Computed values

BaCu2Se2 (space group Pnma), interstitial H, in the growth that favours it most | r²SCAN with HSE06 band edges | formation energy with Fermi level at valence band top (charge +1): 1.39 eV | formation energy with Fermi level at valence band top (charge 0): 1.91 eV | formation energy with Fermi level at valence band top (charge -1): 2.76 eV
VNi$_2$Te$_2$Se (space group P2$_1$/m) | r²SCAN+rVV10 (remark: metallic, and in good metals electrons carry most of the heat) | bulk over shear modulus: 1.76 | longitudinal sound speed: 2.93 km/s | transverse sound speed: 1.67 km/s | mean sound speed: 1.85 km/s | Debye temperature: 199 K | minimum lattice thermal conductivity: 0.45 W/(m K)
PdRhFe$_6$ (space group Cmmm) | r2SCAN meta-GGA | resistivity times mean free path along worst axis: 13.9 ×10⁻¹⁶ Ω m² | spin polarisation of current: 80 %
AgCuCa$_4$N$_2$ (space group Amm2) | r2SCAN meta-GGA | states at the Fermi level per eV per atom of its element (Ca 3d): 0.069 | states at the Fermi level per eV per atom of its element (Cu 3d): 0.017 | states at the Fermi level per eV per atom of its element (Ag 4d): 0.010 | states at the Fermi level per eV per atom of its element (N 2p): 0.064
SnCu$_2$Se$_2$S (space group Cc) | r2SCAN meta-GGA | formation energy: -0.36 eV per atom
MgCaSrSbP (space group Cmc2$_1$) | r²SCAN+rVV10 shifted to the HSE06 gap | calculated onset above band gap: 0.11 eV | onset of direct absorption at 10 per μm: 2.45 eV | direct absorption at 589 nm: 5.9 per μm | efficiency of an ideal solar cell 0.5 μm thick by direct absorption: 26.5 %
Ag2ZnIn2S5 (space group Cm) | r2SCAN meta-GGA | lattice thermal conductivity in its best direction at 300 K by the Boltzmann equation in r2SCAN: 1.94 W/(m K) | mean lattice thermal conductivity with one isotope of each element at 300 K by the Boltzmann equation in r2SCAN: 1.43 W/(m K) | share of the heat-carrying phonons' scattering that is by four-phonon collisions at 300 K by the Boltzmann equation in r2SCAN: 29.0 % | free path beyond which half of the heat is carried at 300 K by the Boltzmann equation in r2SCAN: 21.1 nm | lattice thermal conductivity along a at 300 K by the Boltzmann equation in r2SCAN: 1.26 W/(m K) | lattice thermal conductivity along b at 300 K by the Boltzmann equation in r2SCAN: 1.94 W/(m K)
Pd$_5$RhBa$_8$ (space group I$\bar{4}$) | r2SCAN meta-GGA | electrons per atom (filled shells, Ba 5p): 6.0 | band centre from the Fermi level (filled shells, Ba 5p): -13.93 eV | electrons per atom (filled shells, Rh 4d): 9.1 | band centre from the Fermi level (filled shells, Rh 4d): -1.40 eV | electrons per atom (filled shells, Pd 4d): 9.7 | band centre from the Fermi level (filled shells, Pd 4d): -2.59 eV